DFT results

We ran DFT (r2SCAN) on YSe2 in P4/nmm and found that its CIE L* is 61, its CIE a* is 18, its b* value is 20 and its chroma (C*ab) is 27.